| Compound | Symmetry | Method | Remark | Result |
|---|---|---|---|---|
| Ba5Sr2Au2 | No. 164 | PBEsol | - | unit cell volume 438.7 Å³; number of atoms in the cell 9; volume per atom 48.75 Å³ |
| MgInSnSb | No. 99 | r2SCAN | - | unit cell volume (Z = 1) 103.1 Å³; volume per atom 25.78 Å³ |
| Pt4SiGe3 | No. 25 | PBEsol | - | unit cell volume 157.1 Å³; number of formula units Z 1; volume per atom 19.63 Å³ |
| Sc2NiZn | No. 65 | PET-OMat-S (machine-learned potential) | - | unit cell volume (Z = 2) 138.1 Å³ |
| diamond cubic Si | No. 227 | LDA | - | unit cell volume 156.6 Å³; number of atoms in the cell 8 |
| Pb3STe2 | P-3m1 | r2SCAN | - | unit cell volume (Z = 1) 191.4 Å³; volume per atom 31.90 Å³ |
| PrIrI | No. 164 | r²SCAN+rVV10 | - | unit cell volume (6 atoms) 187.0 Å³ |
| Nb2CBi2 | No. 166 | r²SCAN+rVV10 | - | unit cell volume (hexagonal axes, 15 atoms) 312.6 Å³ |
| cubic perovskite BaNbO3 | - | PBEsol | - | unit cell volume 67.65 Å³; number of formula units Z 1 |
| Rb2Cd(CO3)2 | No. 166 | r2SCAN | - | unit cell volume (hexagonal axes, Z = 3) 471.6 Å³ |
| Zn4P2S | No. 123 | PBE | - | unit cell volume (Z = 1) 126.7 Å³; volume per atom 18.10 Å³ |
| SrRu2Ga5 | No. 71 | PBEsol | - | unit cell volume 290.7 Å³; number of atoms in the cell 16 |
| Mg6FeO8 | No. 225 | r2SCAN | - | unit cell volume (60 atoms) 589.2 Å³ |
| Mn2F7 | No. 4 | r²SCAN+U | - | unit cell volume 211.0 Å³; number of formula units Z 2 |
| PbCl2 | No. 225 | PBEsol | doubtful | unit cell volume 331.7 Å³; number of atoms in the cell 12 |
| Sc2CuGa2 | No. 12 | PBEsol | - | unit cell volume (Z = 4) 348.5 Å³ |